Computed values

## GeVS2 in #194
r2SCAN meta-GGA results
interband ε2 (0.5 eV): 43
interband ε2 (0.75 eV): 14
interband ε2 (1 eV): 17
interband ε2 (1.25 eV): 9.8
interband ε2 (1.5 eV): 12
interband ε2 (2 eV): 17

## Rh5PdPt6 intermetallic in #71
r2SCAN meta-GGA results
plasma frequency: 5.56 eV
rms Fermi velocity: 3.45 ×10⁵ m/s
resistivity times mean free path: 6.54 ×10⁻¹⁶ Ω m²
lowest plasma frequency: 5.33 eV
highest plasma frequency: 5.72 eV
resistivity times mean free path along best axis: 6.22 ×10⁻¹⁶ Ω m²

## thallium lead manganese chloride (Tl2PbMnCl6) in #2
r²SCAN+U+rVV10 results
distance to the next valence band of its spin: 0.20 eV

## magnesium palladium silicide (MgPd5Si) in #123
r2SCAN meta-GGA results
resistivity times mean free path along worst axis: 16.2 ×10⁻¹⁶ Ω m²

## BaBi4O6Br2 in #139
r²SCAN+rVV10 results
interband onset: 1.76 eV
sunlight absorbed by an opaque piece: 80 %
daylight through a 10 nm film: 80 %
width of hyperbolic range: 0.06 eV
mean interband ε2 from 800 to 2500 nm: 0.60

## palladium indium phosphide (Pd5InP) in #123
r2SCAN meta-GGA results
nearest neighbours (Pd–P): 2.42 Å
nearest neighbours (Pd–In): 2.79 Å

## LaYRu intermetallic in #189
r2SCAN meta-GGA results
unscreened plasma energy of free electrons: 2.50 eV
lowest plasmon: 9.98 eV
plasmonic quality −ε1/ε2 at 633 nm: 0.09
sunlight absorbed by an opaque piece: 40 %
daylight through a 10 nm film: 18 %
width of hyperbolic range: 0.00 eV

## Ag2ZnSiSe3S in #8, temperature: 300, mass of: Ag, mass: 63.5
Boltzmann equation in r²SCAN, with Ag's mass set to 63.5 results
mean lattice thermal conductivity at 300 K by the Boltzmann equation in r2SCAN, with one element's mass changed: 0.81 W/(m K)
lattice thermal conductivity in its best direction at 300 K by the Boltzmann equation in r2SCAN, with one element's mass changed: 0.90 W/(m K)
lattice thermal conductivity in its worst direction at 300 K by the Boltzmann equation in r2SCAN, with one element's mass changed: 0.68 W/(m K)
ratio of the best direction's lattice thermal conductivity to the worst's at 300 K by the Boltzmann equation in r2SCAN, with one element's mass changed: 1.32
mean lattice thermal conductivity with one isotope of each element at 300 K by the Boltzmann equation in r2SCAN, with one element's mass changed: 0.82 W/(m K)
mean width of the phonons, as a share of their frequency, at 300 K by the Boltzmann equation in r2SCAN, with one element's mass changed: 7.48 %

## MgZnScAlS5 in P3m1, (01-11) surface
r²SCAN+rVV10 results
surface energy: 0.6 J/m2

## Ga2SSe2 in Cc
DFT (PBEsol) results
remark: without LO-TO splitting
highest zone-center phonon: 378 cm-1

## Ba2Sr2P2O in I4/mmm, +2% biaxial strain in the (001) plane, other dimensions held
HSE06 hybrid DFT results
computed smallest direct gap: 1.326 eV
energy relative to the unstrained cell: 8.692 meV/atom
mean in-plane stress, positive in tension: 2.335 GPa

## rhombohedral AlF3(10-14)/orthorhombic ScAlO3(100) interface
r²SCAN+rVV10 with HSE06 band edges results
valence offset (film less substrate): -3.63 eV
conduction offset (film less substrate): 0.581 eV

## HfAu6Al intermetallic in #12
r2SCAN meta-GGA results
mean Bader charge (Hf): 1.94 e
mean Bader charge (Au): -0.60 e
mean Bader charge (Al): 1.68 e

## zirconium telluride (ZrTe4) in #124
r2SCAN meta-GGA results
plasma energy: 1.7 eV
root mean square Fermi speed: 0.41 ×10⁶ m/s
states of both spins at Fermi level: 0.21 per eV per atom
electron phonon coupling lambda: 0.20
transport electron phonon coupling: 0.25
phonon energy below which half of the transport coupling lies: 11 meV

## cesium indium zinc selenide (CsInZnSe2) in #67
r2SCAN meta-GGA results
volume: 34 Å³/atom

## vulcanite CuTe, +3% biaxial strain in the (001) plane
r²SCAN+D3(BJ) results
lowest optical phonon at the zone centre (negative if imaginary): 75.87 cm⁻¹

## corundum-type Al2O3(0001)/Ni(001) interface
r²SCAN+rVV10 results
spacing: 1.76 Å

## C15H15NO4S in P-1
r²SCAN+rVV10 results
field gradient Vzz (N): -7.34 ×10²¹ V/m²
field gradient's asymmetry (N): 0.32
quadrupole coupling size (N): 3.63 MHz
highest NQR line (N): 3.01 MHz
field gradient Vzz (S): 7.92 ×10²¹ V/m²
field gradient's asymmetry (S): 0.15

## cobalt boride (Co2B) in #140, (101) face
r2SCAN meta-GGA results
surface energy: 2.8 J/m2

## thallium silver zirconium fluoride (TlAgZrF6) in #149
r²SCAN shifted to the HSE06 gap results
onset of direct absorption at 1 per μm: 5.94 eV
computed onset above band gap: 0.56 eV
onset of direct absorption at 10 per μm: 6.66 eV
direct absorption at 589 nm: 0.00 per μm
efficiency of an ideal solar cell 0.5 μm thick by direct absorption: 0.0 %

## EuTiV2O8 in C2
HSE06 hybrid DFT results
computed band gap: 0.3 eV

## glassy Si-Zr-La-O-N (cation ratio Si:Zr:La = 66:19:15, N/(N+O) = 0.16)
r²SCAN+rVV10 results
remark: a learned potential made the glass
density: 3.73 g/cm³

## Y3RuGa3Sn2 in P-62m
r2SCAN meta-GGA results
field gradient Vzz (Ga): -12.0 ×10²¹ V/m²
field gradient's asymmetry (Ga): 0.04
quadrupole coupling size (Ga): 49.6 MHz
highest NQR line (Ga): 24.8 MHz
field gradient Vzz (Sn): -15.2 ×10²¹ V/m²
field gradient's asymmetry (Sn): 0.00

## platinum germanide (PtGe2) in #58, -1% biaxial strain in the (001) plane
HISS results
computed band gap: 0.0 eV
measured: unstrained PtGe2 (Pnnm): band gap 0 eV (metallic, no gap)